First-principles data

chalcopyrite Ga₀.₅Al₀.₅P, holes in the valence band; r²SCAN + spin-orbit coupling; thermoelectric power at 600 K and a carrier density of 1e+18 cm⁻³: 655 μV/K; thermoelectric power at 600 K and a carrier density of 1e+19 cm⁻³: 457 μV/K; thermoelectric power at 600 K and a carrier density of 1e+20 cm⁻³: 264 μV/K; thermoelectric power at 600 K and a carrier density of 1e+21 cm⁻³: 98 μV/K
ammonium lithium monofluorophosphate in P2₁/c, mobile electrons; HSE06 + spin-orbit coupling; thermoelectric power at 600 K and a carrier density of 1e+18 cm⁻³: -502 μV/K; thermoelectric power at 600 K and a carrier density of 1e+19 cm⁻³: -306 μV/K; thermoelectric power at 600 K and a carrier density of 1e+20 cm⁻³: -130 μV/K
SbB₃O₆ in C2, holes in the valence band; HSE06 + spin-orbit coupling; thermoelectric power at 600 K and a carrier density of 1e+18 cm⁻³: 741 μV/K; thermoelectric power at 600 K and a carrier density of 1e+19 cm⁻³: 542 μV/K; thermoelectric power at 600 K and a carrier density of 1e+20 cm⁻³: 345 μV/K; thermoelectric power at 600 K and a carrier density of 1e+21 cm⁻³: 158 μV/K
SrCaSn₂O₆ in Pmn2₁, mobile electrons; HSE06 + spin-orbit coupling; thermoelectric power at 600 K and a carrier density of 1e+18 cm⁻³: -455 μV/K; thermoelectric power at 600 K and a carrier density of 1e+19 cm⁻³: -261 μV/K; thermoelectric power at 600 K and a carrier density of 1e+20 cm⁻³: -98 μV/K
CsSn₂Br₅ in I4/mcm, mobile electrons; r²SCAN + spin-orbit coupling; thermoelectric power at 600 K and a carrier density of 1e+18 cm⁻³: -552 μV/K; thermoelectric power at 600 K and a carrier density of 1e+19 cm⁻³: -354 μV/K; thermoelectric power at 600 K and a carrier density of 1e+20 cm⁻³: -162 μV/K; thermoelectric power at 600 K and a carrier density of 1e+21 cm⁻³: -80 μV/K
CuTaO₃ in R3̄, holes in the valence band; HSE06 + spin-orbit coupling (remark: The holes are so heavy that they may hop rather than move in bands, which the calculation assumes); thermoelectric power at 600 K and a carrier density of 1e+18 cm⁻³: 893 μV/K; thermoelectric power at 600 K and a carrier density of 1e+19 cm⁻³: 695 μV/K; thermoelectric power at 600 K and a carrier density of 1e+20 cm⁻³: 496 μV/K; thermoelectric power at 600 K and a carrier density of 1e+21 cm⁻³: 298 μV/K
ordered CdTe₀.₈Se₀.₂ in P3m1, mobile electrons; HSE06 + spin-orbit coupling; thermoelectric power at 600 K and a carrier density of 1e+18 cm⁻³: -322 μV/K; thermoelectric power at 600 K and a carrier density of 1e+19 cm⁻³: -140 μV/K; thermoelectric power at 600 K and a carrier density of 1e+20 cm⁻³: -37 μV/K
disilver sulfide in Cmcm, mobile electrons; r²SCAN + spin-orbit coupling; thermoelectric power at 600 K and a carrier density of 1e+18 cm⁻³: -486 μV/K; thermoelectric power at 600 K and a carrier density of 1e+19 cm⁻³: -290 μV/K; thermoelectric power at 600 K and a carrier density of 1e+20 cm⁻³: -128 μV/K; thermoelectric power at 600 K and a carrier density of 1e+21 cm⁻³: -75 μV/K
SrLa5F17 in P1, holes; r²SCAN + spin-orbit coupling; thermoelectric power at 600 K and a carrier density of 1e+18 cm⁻³: 788 μV/K; thermoelectric power at 600 K and a carrier density of 1e+19 cm⁻³: 590 μV/K; thermoelectric power at 600 K and a carrier density of 1e+20 cm⁻³: 393 μV/K; thermoelectric power at 600 K and a carrier density of 1e+21 cm⁻³: 202 μV/K
CaWON2 in P1, electrons; r²SCAN + spin-orbit coupling (remark: The undoped crystal's own electrons and holes change the coefficient by 10 μV/K or more up to 10¹⁸ per cm³ at 900 K, and the second set's often at heavier doping and lower temperature too. Those values hang on the gap, and on giving electrons and holes the same relaxation time. r2SCAN usually makes a gap too narrow. HSE06 gives these bands a gap of 1.62 eV); thermoelectric power at 600 K and a carrier density of 1e+18 cm⁻³: -637 μV/K; thermoelectric power at 600 K and a carrier density of 1e+19 cm⁻³: -440 μV/K; thermoelectric power at 600 K and a carrier density of 1e+20 cm⁻³: -249 μV/K; thermoelectric power at 600 K and a carrier density of 1e+21 cm⁻³: -80 μV/K
lead monoselenide in P6₃mc, holes in the valence band; r²SCAN + spin-orbit coupling (remark: The undoped crystal's own electrons and holes change the coefficient by 10 μV/K or more up to 10¹⁸ per cm³ at 300 K, up to 10¹⁹ at 600 K and up to 10²⁰ at 900 K, and the second set's often at heavier doping and lower temperature too. Those values, of which some even have their sign reversed, hang on the gap, and on giving electrons and holes the same relaxation time. r2SCAN usually makes a gap too narrow. HSE06 gives these bands a gap of 0.11 eV); thermoelectric power at 600 K and a carrier density of 1e+18 cm⁻³: -21 μV/K; thermoelectric power at 600 K and a carrier density of 1e+19 cm⁻³: 53 μV/K; thermoelectric power at 600 K and a carrier density of 1e+20 cm⁻³: 124 μV/K
orthorhombic perovskite lead(II) zirconate in Pbam, holes in the valence band; r²SCAN + spin-orbit coupling; thermoelectric power at 600 K and a carrier density of 1e+18 cm⁻³: 652 μV/K; thermoelectric power at 600 K and a carrier density of 1e+19 cm⁻³: 454 μV/K; thermoelectric power at 600 K and a carrier density of 1e+20 cm⁻³: 260 μV/K; thermoelectric power at 600 K and a carrier density of 1e+21 cm⁻³: 88 μV/K
LaIrO₃ in Pnma, holes in the valence band; HSE06 + spin-orbit coupling; thermoelectric power at 600 K and a carrier density of 1e+18 cm⁻³: 696 μV/K; thermoelectric power at 600 K and a carrier density of 1e+19 cm⁻³: 498 μV/K; thermoelectric power at 600 K and a carrier density of 1e+20 cm⁻³: 303 μV/K; thermoelectric power at 600 K and a carrier density of 1e+21 cm⁻³: 134 μV/K
α-caustic soda, mobile electrons; HSE06 + spin-orbit coupling; thermoelectric power at 600 K and a carrier density of 1e+18 cm⁻³: -496 μV/K; thermoelectric power at 600 K and a carrier density of 1e+19 cm⁻³: -300 μV/K; thermoelectric power at 600 K and a carrier density of 1e+20 cm⁻³: -126 μV/K
AgAuGa₂Te₄ in I4̄, mobile electrons; r²SCAN + spin-orbit coupling (remark: The undoped crystal's own electrons and holes change the coefficient by 10 μV/K or more up to 10¹⁸ per cm³ at 600 K and up to 10¹⁸ at 900 K, and the second set's often at heavier doping and lower temperature too. Those values hang on the gap, and on giving electrons and holes the same relaxation time. r2SCAN usually makes a gap too narrow. HSE06 gives these bands a gap of 0.58 eV); thermoelectric power at 600 K and a carrier density of 1e+18 cm⁻³: -146 μV/K; thermoelectric power at 600 K and a carrier density of 1e+19 cm⁻³: -84 μV/K
BaYCuTe₃ in Cmcm, mobile electrons; HSE06 + spin-orbit coupling; thermoelectric power at 600 K and a carrier density of 1e+18 cm⁻³: -495 μV/K; thermoelectric power at 600 K and a carrier density of 1e+19 cm⁻³: -300 μV/K; thermoelectric power at 600 K and a carrier density of 1e+20 cm⁻³: -126 μV/K
antiperovskite Dy₃AlC, holes in the valence band; r²SCAN + spin-orbit coupling (remark: The undoped crystal's own electrons and holes change the coefficient by 10 μV/K or more up to 10²⁰ per cm³ at 300 K, up to 10²¹ at 600 K and up to 10²¹ at 900 K, and the second set's often at heavier doping and lower temperature too. Those values, of which some even have their sign reversed, hang on the overlap, and on giving electrons and holes the same relaxation time. r2SCAN can close a real gap. In the DFT code and without spin-orbit coupling, HSE06 gives these bands no gap); thermoelectric power at 600 K and a carrier density of 1e+18 cm⁻³: -20 μV/K; thermoelectric power at 600 K and a carrier density of 1e+19 cm⁻³: -18 μV/K; thermoelectric power at 600 K and a carrier density of 1e+20 cm⁻³: 5 μV/K; thermoelectric power at 600 K and a carrier density of 1e+21 cm⁻³: 93 μV/K
C10H18O4Pb in P-1, holes; HSE06 + spin-orbit coupling; thermoelectric power at 600 K and a carrier density of 1e+18 cm⁻³: 695 μV/K; thermoelectric power at 600 K and a carrier density of 1e+19 cm⁻³: 497 μV/K; thermoelectric power at 600 K and a carrier density of 1e+20 cm⁻³: 298 μV/K; thermoelectric power at 600 K and a carrier density of 1e+21 cm⁻³: 96 μV/K
BaGa₂As₂O₇ in R32, mobile electrons; HSE06 + spin-orbit coupling; thermoelectric power at 600 K and a carrier density of 1e+18 cm⁻³: -726 μV/K; thermoelectric power at 600 K and a carrier density of 1e+19 cm⁻³: -528 μV/K; thermoelectric power at 600 K and a carrier density of 1e+20 cm⁻³: -330 μV/K; thermoelectric power at 600 K and a carrier density of 1e+21 cm⁻³: -132 μV/K
dolomite-type SrSn(BO₃)₂, mobile electrons; r²SCAN + spin-orbit coupling; thermoelectric power at 600 K and a carrier density of 1e+18 cm⁻³: -536 μV/K; thermoelectric power at 600 K and a carrier density of 1e+19 cm⁻³: -339 μV/K; thermoelectric power at 600 K and a carrier density of 1e+20 cm⁻³: -159 μV/K; thermoelectric power at 600 K and a carrier density of 1e+21 cm⁻³: -53 μV/K
B₂AsP in I4̄2d, holes in the valence band; r²SCAN + spin-orbit coupling; thermoelectric power at 600 K and a carrier density of 1e+18 cm⁻³: 582 μV/K; thermoelectric power at 600 K and a carrier density of 1e+19 cm⁻³: 386 μV/K; thermoelectric power at 600 K and a carrier density of 1e+20 cm⁻³: 203 μV/K; thermoelectric power at 600 K and a carrier density of 1e+21 cm⁻³: 68 μV/K
Sr₅Ge₂N₆ in C2/c, holes in the valence band; r²SCAN + spin-orbit coupling; thermoelectric power at 600 K and a carrier density of 1e+18 cm⁻³: 685 μV/K; thermoelectric power at 600 K and a carrier density of 1e+19 cm⁻³: 487 μV/K; thermoelectric power at 600 K and a carrier density of 1e+20 cm⁻³: 290 μV/K; thermoelectric power at 600 K and a carrier density of 1e+21 cm⁻³: 110 μV/K
LiY₃Si₂O₈F₂ in C2/c, mobile electrons; r²SCAN + spin-orbit coupling; thermoelectric power at 600 K and a carrier density of 1e+18 cm⁻³: -597 μV/K; thermoelectric power at 600 K and a carrier density of 1e+19 cm⁻³: -400 μV/K; thermoelectric power at 600 K and a carrier density of 1e+20 cm⁻³: -215 μV/K; thermoelectric power at 600 K and a carrier density of 1e+21 cm⁻³: -87 μV/K
MgZn₂S₃ in Cmc2₁, mobile electrons; r²SCAN + spin-orbit coupling; thermoelectric power at 600 K and a carrier density of 1e+18 cm⁻³: -397 μV/K; thermoelectric power at 600 K and a carrier density of 1e+19 cm⁻³: -208 μV/K; thermoelectric power at 600 K and a carrier density of 1e+20 cm⁻³: -68 μV/K